First-principles data

According to r2SCAN, IrPt3 (R-3m) has a reflectance at a wavelength of 450 nm of 74 %, a reflectance at a wavelength of 550 nm of 77 %, a reflectance at a wavelength of 633 nm of 78 % and a reflectance at a wavelength of 650 nm of 78 %.
According to r2SCAN, Sc4FePt3 (P4/mmm) has a reflectance at a wavelength of 450 nm of 38 %, a reflectance at a wavelength of 550 nm of 54 %, a reflectance at a wavelength of 633 nm of 60 % and a reflectance at a wavelength of 650 nm of 61 %.
At the r2SCAN level, the Co-Pt compound Co5Pt (P-62m, No. 189) shows a reflectance at a wavelength of 450 nm of 66 %, a reflectance at a wavelength of 550 nm of 70 %, a reflectance at a wavelength of 633 nm of 69 % and a reflectance at a wavelength of 650 nm of 69 %.
At the r2SCAN level, the Mg-Ni-Al compound Mg3Ni2Al (Fd-3m, No. 227) shows a reflectance at a wavelength of 450 nm of 58 %, a reflectance at a wavelength of 550 nm of 70 %, a reflectance at a wavelength of 633 nm of 67 % and a reflectance at a wavelength of 650 nm of 67 %.
At the r2SCAN level, cobalt aluminum silicide (Co3Al9Si) (P63/mmc, No. 194) shows a reflectance at a wavelength of 450 nm of 56 %, a reflectance at a wavelength of 550 nm of 60 %, a reflectance at a wavelength of 633 nm of 60 % and a reflectance at a wavelength of 650 nm of 60 %.
At the r2SCAN level, the Sc-Pd-Ag compound Sc2Pd3Ag3 (P63/mmc, No. 194) shows a reflectance at a wavelength of 450 nm of 55 %, a reflectance at a wavelength of 550 nm of 59 %, a reflectance at a wavelength of 633 nm of 57 % and a reflectance at a wavelength of 650 nm of 57 %.
According to r2SCAN, the Y-Ag-Zn compound Y2AgZn7 (P-4m2, No. 115) has a reflectance at a wavelength of 450 nm of 42 %, a reflectance at a wavelength of 550 nm of 59 %, a reflectance at a wavelength of 633 nm of 72 % and a reflectance at a wavelength of 650 nm of 73 %.
According to r2SCAN, GeMg4Pt2Si (P-6m2, No. 187) has a reflectance at a wavelength of 450 nm of 48 %, a reflectance at a wavelength of 550 nm of 51 %, a reflectance at a wavelength of 633 nm of 50 % and a reflectance at a wavelength of 650 nm of 50 %.
At the r2SCAN level, LaIrGa2Al4 (P4/mmm) shows a reflectance at a wavelength of 450 nm of 50 %, a reflectance at a wavelength of 550 nm of 50 %, a reflectance at a wavelength of 633 nm of 52 % and a reflectance at a wavelength of 650 nm of 53 %.
According to r2SCAN, palladium tin phosphide (Pd8SnP2) (C2/m, No. 12) has a reflectance at a wavelength of 450 nm of 48 %, a reflectance at a wavelength of 550 nm of 54 %, a reflectance at a wavelength of 633 nm of 56 % and a reflectance at a wavelength of 650 nm of 56 %.
At the r2SCAN level, B6C3Pa2Sc (P6/mmm, No. 191) shows a reflectance at a wavelength of 450 nm of 40 %, a reflectance at a wavelength of 550 nm of 45 %, a reflectance at a wavelength of 633 nm of 47 % and a reflectance at a wavelength of 650 nm of 46 %.
At the r2SCAN level, the Pd-Au compound Pd3Au5 (Cmmm, No. 65) shows a reflectance at a wavelength of 450 nm of 51 %, a reflectance at a wavelength of 550 nm of 54 %, a reflectance at a wavelength of 633 nm of 59 % and a reflectance at a wavelength of 650 nm of 60 %.
At the r2SCAN level, Sr2Au2In (C2/c) shows a reflectance at a wavelength of 450 nm of 58 %, a reflectance at a wavelength of 550 nm of 62 %, a reflectance at a wavelength of 633 nm of 69 % and a reflectance at a wavelength of 650 nm of 69 %.
At the r2SCAN level, LaFe4P12 (Im-3) shows a reflectance at a wavelength of 450 nm of 48 %, a reflectance at a wavelength of 550 nm of 47 %, a reflectance at a wavelength of 633 nm of 48 % and a reflectance at a wavelength of 650 nm of 47 %.
According to r2SCAN, copper aluminum silicide (Cu6AlSi) (P4/mmm, No. 123) has a reflectance at a wavelength of 450 nm of 53 %, a reflectance at a wavelength of 550 nm of 59 %, a reflectance at a wavelength of 633 nm of 72 % and a reflectance at a wavelength of 650 nm of 72 %.
According to r2SCAN, the Hf-Pd-Ga compound Hf2Pd9Ga (P4/mmm, No. 123) has a reflectance at a wavelength of 450 nm of 62 %, a reflectance at a wavelength of 550 nm of 61 %, a reflectance at a wavelength of 633 nm of 59 % and a reflectance at a wavelength of 650 nm of 59 %.
According to r2SCAN+rVV10, lanthanum technetium bromide (La2Tc2Br) (P63/mmc, No. 194) has a reflectance at a wavelength of 450 nm of 42 %, a reflectance at a wavelength of 550 nm of 44 %, a reflectance at a wavelength of 633 nm of 46 % and a reflectance at a wavelength of 650 nm of 48 %.
According to r2SCAN, the La-Mg-Cu compound LaMgCu2 (R-3m, No. 166) has a reflectance at a wavelength of 450 nm of 48 %, a reflectance at a wavelength of 550 nm of 57 %, a reflectance at a wavelength of 633 nm of 60 % and a reflectance at a wavelength of 650 nm of 60 %.
According to r2SCAN, the Nb-Pt-Au compound Nb5Pt4Au (P4/mmm, No. 123) has a reflectance at a wavelength of 450 nm of 55 %, a reflectance at a wavelength of 550 nm of 61 %, a reflectance at a wavelength of 633 nm of 64 % and a reflectance at a wavelength of 650 nm of 64 %.
At the r2SCAN level, MgAg6Ga2 (C2/m) shows a reflectance at a wavelength of 450 nm of 67 %, a reflectance at a wavelength of 550 nm of 71 %, a reflectance at a wavelength of 633 nm of 74 % and a reflectance at a wavelength of 650 nm of 75 %.
At the r2SCAN level, the Li-Ca-Rh compound LiCa2Rh3 (R-3m, No. 166) shows a reflectance at a wavelength of 450 nm of 59 %, a reflectance at a wavelength of 550 nm of 62 %, a reflectance at a wavelength of 633 nm of 58 % and a reflectance at a wavelength of 650 nm of 59 %.
At the r2SCAN level, neodymium silver silicide (NdAg2Si2) (I4/mmm, No. 139) shows a reflectance at a wavelength of 450 nm of 46 %, a reflectance at a wavelength of 550 nm of 45 %, a reflectance at a wavelength of 633 nm of 47 % and a reflectance at a wavelength of 650 nm of 48 %.
According to r2SCAN+rVV10, CaPtBi (F-43m) has a reflectance at a wavelength of 450 nm of 42 %, a reflectance at a wavelength of 550 nm of 29 %, a reflectance at a wavelength of 633 nm of 27 % and a reflectance at a wavelength of 650 nm of 30 %.
According to r2SCAN, palladium telluride (Pd3Te2) (R32, No. 155) has a reflectance at a wavelength of 450 nm of 51 %, a reflectance at a wavelength of 550 nm of 62 %, a reflectance at a wavelength of 633 nm of 55 % and a reflectance at a wavelength of 650 nm of 57 %.